{"formula": "SrAg3Zn2", "sg": "Cmcm", "xc": "r2SCAN", "stiffness coefficient c44 [GPa]": 24.9, "stiffness coefficient c55 [GPa]": 21.4, "stiffness coefficient c66 [GPa]": 10.5}
{"formula": "Co(BF4)F", "sg": "C2/c", "xc": "r2SCAN+U", "stiffness coefficient c11 [GPa]": 36.8, "stiffness coefficient c12 [GPa]": 22.3, "stiffness coefficient c13 [GPa]": 18.9, "stiffness coefficient c22 [GPa]": 35.7, "stiffness coefficient c23 [GPa]": 6.3, "stiffness coefficient c33 [GPa]": 56.4}
{"formula": "Lu2Ba2O5", "sg": "#46", "xc": "r2SCAN", "stiffness coefficient c44 [GPa]": 51.4, "stiffness coefficient c55 [GPa]": 47.0, "stiffness coefficient c66 [GPa]": 49.2}
{"formula": "Fe2Mn", "sg": "#12", "xc": "r2SCAN", "stiffness coefficient c11 [GPa]": 183, "stiffness coefficient c12 [GPa]": 93.5, "stiffness coefficient c13 [GPa]": 68.7, "stiffness coefficient c22 [GPa]": 129, "stiffness coefficient c23 [GPa]": 102, "stiffness coefficient c33 [GPa]": 168}
{"formula": "Bi2FeAlO6", "sg": "R3", "xc": "r2SCAN+U", "stiffness coefficient c11 [GPa]": 260, "stiffness coefficient c12 [GPa]": 120, "stiffness coefficient c13 [GPa]": 43.0, "stiffness coefficient c33 [GPa]": 187, "stiffness coefficient c44 [GPa]": 41.1, "stiffness coefficient c14 [GPa]": 29.2}
{"formula": "CoNa3O3", "sg": "#2", "xc": "r2SCAN+U", "stiffness coefficient c44 [GPa]": 31.8, "stiffness coefficient c55 [GPa]": 30.9, "stiffness coefficient c66 [GPa]": 25.8, "stiffness coefficient c14 [GPa]": 1.4, "stiffness coefficient c15 [GPa]": -3.4, "stiffness coefficient c16 [GPa]": 2.6}
{"formula": "TlAlO2", "sg": "Fd-3m", "xc": "r2SCAN", "stiffness coefficient c11 [GPa]": 126, "stiffness coefficient c12 [GPa]": 96.8, "stiffness coefficient c44 [GPa]": 68.8}
{"formula": "Al15AuCu4La5", "sg": "#107", "xc": "r2SCAN", "stiffness coefficient c11 [GPa]": 159, "stiffness coefficient c12 [GPa]": 35.5, "stiffness coefficient c13 [GPa]": 64.2, "stiffness coefficient c33 [GPa]": 136, "stiffness coefficient c44 [GPa]": 68.5, "stiffness coefficient c66 [GPa]": 58.9}
{"formula": "melilite-type Be2Y2SiO7", "xc": "r2SCAN", "stiffness coefficient c11 [GPa]": 321, "stiffness coefficient c12 [GPa]": 124, "stiffness coefficient c13 [GPa]": 93.3, "stiffness coefficient c33 [GPa]": 298, "stiffness coefficient c44 [GPa]": 83.1, "stiffness coefficient c66 [GPa]": 114}
{"formula": "W2TaB4", "sg": "#71", "xc": "r2SCAN", "stiffness coefficient c44 [GPa]": 255, "stiffness coefficient c55 [GPa]": 237, "stiffness coefficient c66 [GPa]": 266}
{"formula": "CuCo2P2O8", "sg": "#2", "xc": "r2SCAN+U", "stiffness coefficient c45 [GPa]": -7.1, "stiffness coefficient c46 [GPa]": 5.4, "stiffness coefficient c56 [GPa]": -7.0}
{"formula": "Cu3LuBa2O6", "sg": "#123", "xc": "r2SCAN", "stiffness coefficient c11 [GPa]": 244, "stiffness coefficient c12 [GPa]": 116, "stiffness coefficient c13 [GPa]": 53.4, "stiffness coefficient c33 [GPa]": 119, "stiffness coefficient c44 [GPa]": 26.8, "stiffness coefficient c66 [GPa]": 89.5}
{"formula": "RhCaSi3", "sg": "#107", "xc": "r2SCAN", "stiffness coefficient c11 [GPa]": 136, "stiffness coefficient c12 [GPa]": 91.9, "stiffness coefficient c13 [GPa]": 90.1, "stiffness coefficient c33 [GPa]": 191, "stiffness coefficient c44 [GPa]": 50.7, "stiffness coefficient c66 [GPa]": 44.6}
{"formula": "V4W3Mo4", "sg": "C2/m", "xc": "r2SCAN", "stiffness coefficient c11 [GPa]": 378, "stiffness coefficient c12 [GPa]": 184, "stiffness coefficient c13 [GPa]": 216, "stiffness coefficient c22 [GPa]": 382, "stiffness coefficient c23 [GPa]": 206, "stiffness coefficient c33 [GPa]": 360}
{"formula": "Al7Ni3", "sg": "#229", "xc": "r2SCAN", "stiffness coefficient c11 [GPa]": 248, "stiffness coefficient c12 [GPa]": 65.5, "stiffness coefficient c44 [GPa]": 65.7}
{"formula": "La2GeSi", "sg": "#12", "xc": "r2SCAN", "stiffness coefficient c44 [GPa]": 63.9, "stiffness coefficient c55 [GPa]": 44.2, "stiffness coefficient c66 [GPa]": 44.1, "stiffness coefficient c15 [GPa]": 11.3, "stiffness coefficient c25 [GPa]": -8.0, "stiffness coefficient c35 [GPa]": -0.5}